First-principles data

[r2SCAN] Ba₂PdPt₂ (Immm, orthorhombic): bulk modulus B = 74 GPa
[r2SCAN+rVV10] NbTe2I2 (C2/m): E_f = -0.48 eV per atom
[HSE06 + SOC] Ba₂Sr₂P₂O (I4/mmm, tetragonal), negative charge carriers (e⁻): S at carrier concentration 1e+18 cm⁻³ and T = 600 K = -449 μV/K, S at carrier concentration 1e+19 cm⁻³ and T = 600 K = -256 μV/K, S at carrier concentration 1e+20 cm⁻³ and T = 600 K = -98 μV/K
[r2SCAN] BaSi₆ON₈ (Imm2, orthorhombic): theoretical electronic band gap Eg in the nonpolar reference state = 2.72 eV
[PBEsol] Sr₂CP₂BrI (Cm, monoclinic): electron effective mass = 1.72 m_e
[r2SCAN] TaMnNiPt (Pmmm): net magnetic moment μ = 0.48 μB per atom
[PBEsol] KLiGeF₆ (P312, trigonal): static relative permittivity = 5.1
[r2SCAN] SrCaGa₄O₈ (Imm2, orthorhombic): Fröhlich α (electrons) = 2.58, polaron binding energy for electrons = 121 meV, electron polaron mass = 0.61 m_e, average energy of the polar longitudinal-optic modes = 45 meV
[r2SCAN] Sc₃Pt₄Zn (P4/mmm, tetragonal): plasma frequency ωp = 5.60 eV, root-mean-square Fermi velocity = 7.25 ×10⁵ m/s, λ × ρ0 = 11.7 ×10⁻¹⁶ Ω m², minimum plasma energy ħω_p = 2.74 eV, maximum Drude plasma frequency = 6.58 eV, resistivity × MFP along the best axis = 8.51 ×10⁻¹⁶ Ω m²
[r2SCAN] ZnSn₂ (Fm3̄m, cubic): wavelength of the dip in reflectivity = 400 nm, dip reflectivity R_dip = 48 %
[PBEsol+DMFT] MoW2S4Se2 (P-3m1): maximum long-time d-shell magnetic moment in the paramagnetic phase = 0.133 μ_B, maximum short-time (τ = 0) d-shell moment = 1.781 μ_B, quasiparticle mass enhancement 1/Z = 1.052
[DD-PBE0] ZnB2SiO6 (R-3): theoretical energy band gap = 8.64 eV